First-principles data

Formula  Method  Volume of the unit cell (Z = 2) [Å³]
cuprostibite (dicopper antimonide)  AM05  94.50